Zr3Fe2Cu (P4/mmm) by PBEsol+DMFT -> γ$_{el}$ 12.846 mJ/(mol K²)
MnPt3O8 (R-3m) by r2SCAN+rVV10 -> phonon entropy S$_{ph}$(50 K) 14 J/(mol K), phonon entropy S$_{ph}$(100 K) 46 J/(mol K), phonon entropy S$_{ph}$(200 K) 116 J/(mol K), phonon entropy S$_{ph}$(298 K) 188 J/(mol K), phonon entropy S$_{ph}$(600 K) 359 J/(mol K), phonon entropy S$_{ph}$(1000 K) 503 J/(mol K)
Y2CF2 (P-3m1) by DFT (r2SCAN) -> phonon entropy S$_{ph}$(50 K) 5.5 J/(mol K), phonon entropy S$_{ph}$(100 K) 27.0 J/(mol K), phonon entropy S$_{ph}$(200 K) 76.0 J/(mol K), phonon entropy S$_{ph}$(298 K) 115.5 J/(mol K), phonon entropy S$_{ph}$(600 K) 195.5 J/(mol K), phonon entropy S$_{ph}$(1000 K) 257.5 J/(mol K)
Zr$_4$FeRh (P4/mcc) by DFT (r2SCAN) -> energy above the convex hull 53 meV per atom, cohesive energy 5.77 eV/atom, DOS at the Fermi level 0.90 per eV per atom, band-structure Sommerfeld coefficient γ$_{band}$ 12.66 mJ/(mol K²), density 7.44 g/cm³
B2 RhAl (Pm-3m), -1.5% biaxial strain in the (001) plane by PBEsol+DMFT -> γ$_{el}$ 1.880 mJ/(mol K²)
Y$_2$CrSbO$_7$ (Imma) by a learned potential, quasi-harmonic to first order, at constant pressure, on a structure that the potential relaxed and DFT didn't -> constant-pressure heat capacity at 300 K from a machine-learning potential 208 J/(mol K)
Zr$_2$VSe$_6$ (R$\bar{3}$) by PBEsol+DMFT -> γ$_{el}$ 49.986 mJ/(mol K²)
ScRhGa$_3$ (Pm$\bar{3}$m) by DFT (r2SCAN) -> energy above the convex hull 18 meV per atom, cohesive energy 4.33 eV/atom, DOS at the Fermi level 0.40 per eV per atom, band-structure Sommerfeld coefficient γ$_{band}$ 4.75 mJ/(mol K²), density 7.39 g/cm³
PdSn with 2 of 12 Pd atoms replaced by Fe and 6 of 12 Sn atoms by Bi by DFT (r2SCAN) (remark: it fails the test of stability) -> volume change on formation from the elements -8.77 %, energy of formation ΔE$_f$ -0.312 eV/atom, formation energy relative to competing phases 0.078 eV/atom
LaMg9Zn3 (C2/m) by DFT (r2SCAN) -> energy above the convex hull 1 meV per atom, cohesive energy 1.97 eV/atom, DOS at the Fermi level 0.33 per eV per atom, band-structure Sommerfeld coefficient γ$_{band}$ 10.1 mJ/(mol K²), density 3.33 g/cm³
FeNi$_4$Al (C2/m) by DFT (r2SCAN) -> energy above the convex hull 86 meV per atom, cohesive energy 4.71 eV/atom, DOS at the Fermi level 0.63 per eV per atom, band-structure Sommerfeld coefficient γ$_{band}$ 8.88 mJ/(mol K²), density 7.89 g/cm³
NbRu (Pm$\bar{3}$m) by PET-MAD, harmonic, on a structure that the potential relaxed and DFT didn't -> edge ratio ν$_{high}$/ν$_{low}$ of the lowest-lying vibrational band gap predicted by an ML potential (1 for a gapless spectrum) 1, vibrational zero-point energy calculated with a machine learning force field 25.6 meV per atom, harmonic lattice entropy at 298 K from ML force field phonons 75.2 J/(mol K)
Zr$_5$C$_4$N (R$\bar{3}$m) by DFT (r2SCAN) -> constant-volume heat capacity at 50 K 16 J/(mol K), constant-volume heat capacity at 100 K 68 J/(mol K), constant-volume heat capacity at 200 K 147 J/(mol K), constant-volume heat capacity at 298 K 189 J/(mol K), constant-volume heat capacity at 600 K 231 J/(mol K), constant-volume heat capacity at 1000 K 243 J/(mol K)
Co$_2$AlSn (P4/mmm), ordering with P4/mmm symmetry, 33% of pairs unlike by PBEsol+DMFT -> γ$_{el}$ 24.008 mJ/(mol K²)
TiVAs (P4/nmm), (100) surface, 8.9 Å film by PBEsol+DMFT -> γ$_{el}$ 7.956 mJ/(mol K²)
SrCa2SbN (P4/mmm) by DFT (r2SCAN) -> constant-volume heat capacity at 50 K 39.0 J/(mol K), constant-volume heat capacity at 100 K 76.5 J/(mol K), constant-volume heat capacity at 200 K 105.5 J/(mol K), constant-volume heat capacity at 298 K 115.0 J/(mol K), constant-volume heat capacity at 600 K 122.0 J/(mol K), constant-volume heat capacity at 1000 K 124.0 J/(mol K)
Ta5Mo2 (I4/mmm) by PBEsol+DMFT -> γ$_{el}$ 16.856 mJ/(mol K²)
YScAl2 (P4/mmm) by DFT (r2SCAN) -> energy above the convex hull 69 meV per atom, cohesive energy 4.25 eV/atom, DOS at the Fermi level 0.36 per eV per atom, band-structure Sommerfeld coefficient γ$_{band}$ 3.44 mJ/(mol K²), density 3.65 g/cm³
amorphous Y54Hf46 oxide by r2SCAN+rVV10 (remark: a learned potential made the glass) -> vibrational entropy at 300 K 2.54 k_B per atom, zero-point energy (ZPE) 62.8 meV per atom
antiperovskite Sc$_3$TlC by DFT (r2SCAN) -> energy above the convex hull 0.0 meV per atom, cohesive energy 5.12 eV/atom, DOS at the Fermi level 0.06 per eV per atom, band-structure Sommerfeld coefficient γ$_{band}$ 0.70 mJ/(mol K²), density 6.25 g/cm³, formation energy with SOC -0.783 eV/atom
WZr$_4$TiN$_6$ (P4mm) by PBEsol+DMFT -> γ$_{el}$ 11.99 mJ/(mol K²)
MgMn$_5$O$_8$ (I$\bar{4}$m2) by r2SCAN+U -> constant-volume heat capacity at 50 K 25 J/(mol K), constant-volume heat capacity at 100 K 92 J/(mol K), constant-volume heat capacity at 200 K 204 J/(mol K), constant-volume heat capacity at 298 K 265 J/(mol K), constant-volume heat capacity at 600 K 323 J/(mol K), constant-volume heat capacity at 1000 K 340 J/(mol K)
gamma-ZrH by DFT (r2SCAN) -> energy above the convex hull 0.0 meV per atom, cohesive energy 4.50 eV/atom, DOS at the Fermi level 0.43 per eV per atom, band-structure Sommerfeld coefficient γ$_{band}$ 2.04 mJ/(mol K²), density 5.84 g/cm³
Ca$_6$YSe$_8$ (Fm$\bar{3}$m) by r2SCAN+rVV10 -> energy above the convex hull 85 meV per atom, cohesive energy 4.77 eV/atom, DOS at the Fermi level 0.48 per eV per atom, band-structure Sommerfeld coefficient γ$_{band}$ 16.9 mJ/(mol K²), density 3.92 g/cm³